First-principles data

formula	symmetry	method	cell volume V (hexagonal axes) [Å³]	number of formula units Z
LiInSeTe	R3m, #160	DFT-PBEsol	345.9	3